DFT results

Q: What does r2SCAN, from the optical spectrum give for Ca$_2$Al$_3$Zr$_{14}$N$_{19}$ (No. 156)?
A: The plasma energy of the free electrons is 1.60 eV.